First-principles data

formula; symmetry; case; functional; ER of the wire-grid polarizer (WGP) at 248 nm [dB]; pass-axis transmittance of the wire grid at 248 nm [%]
AgInTe2; I-42d; -; Meep, on r2SCAN+rVV10 with the gap of HSE06; 40.4; 41
Co1 Fe4 Ga1; #123; -; Meep, on r2SCAN; 19.4; 43
Bi1 O4 Ru1; #15; -; Meep, on r2SCAN with the gap of HSE06; 18.9; 51
cubic GeTe; Fm-3m; gap: own, wavelength: 248, period: 100, width: 30, height: 150; Meep, on r2SCAN+rVV10; 8.0; 40